Simulation summary

[DFT (r2SCAN)] hexagonal U-Rh-Sn compound URhSn (P-62m, hexagonal): conventional cell volume (Z = 3) = 192.5 Å³, volume per atom = 21.39 Å³